Sn3Se4Te2 (C2/m) by optB88-vdW → unit cell volume 539.5 Å³, number of atoms in the cell 18, volume per atom 29.97 Å³
BaSrZnP2 (Cmc2_1) by DFT (PBEsol) → unit cell volume (20 atoms) 518.4 Å³
epsilon-triiron nitride by rMS-RPBEl → unit cell volume (Z = 2) 80.67 Å³, volume per atom 10.08 Å³
SbBr2Cl9 (P-1) by r²SCAN+rVV10 → unit cell volume (12 atoms) 342.5 Å³
Hf2Si2PI (P4mm) by DFT (PBEsol) → unit cell volume 112.5 Å³, number of formula units Z 1, volume per atom 18.75 Å³
ScRh3Ge2 (P6_3/mmc) by r2SCAN meta-GGA → unit cell volume 181.7 Å³, number of formula units Z 2
KLiFe2P2 (P4mm) by r2SCAN meta-GGA → unit cell volume (6 atoms) 114.1 Å³
NaI (Fm-3m) by r2SCAN meta-GGA → unit cell volume (Z = 4) 270.6 Å³
Th2PON (I-4m2) by HSE06 hybrid DFT → unit cell volume (Z = 2) 188.3 Å³
Rb2LiVCl6 (C2/m) by r²SCAN+U → unit cell volume 1006 Å³, number of formula units Z 4
Rb4LiH5 (R-3m) by optB88-vdW → unit cell volume (hexagonal axes) 677.2 Å³, number of formula units Z 3, volume per atom 22.57 Å³
rhombohedral antimony triselenide by rVV10 → unit cell volume (hexagonal axes) 423.4 Å³, number of formula units Z 3